First-principles data

When Mg7NiSi4O16 (P-1) is calculated with r2SCAN+U, the average volume per atom is 10.3 A^3/atom. We ran r2SCAN meta-GGA on SrSc2O2 (strontium scandium oxide) (P4/mmm) and found that its average volume per atom is 22.6 A^3/atom.